Calculated properties

* ReO3-type aluminum fluoride, missing fluorine atom (VF), in the growth regime where the defect forms most readily: r2SCAN with HSE06 band edges (remark: The perfect crystal gains by a distortion that a defect or a carrier set off in another calculation, so it is probably unstable at 0 K, and these numbers are for the undistorted form) formation energy with Fermi level at valence band top (charge +1) -4.86 eV, formation energy with Fermi level at valence band top (charge 0) 2.12 eV, formation energy with Fermi level at valence band top (charge -1) 9.83 eV
* AgInAl₄Te₈ (C2, No. 5): r2SCAN+rVV10 elastic constant (C46) 0.2 GPa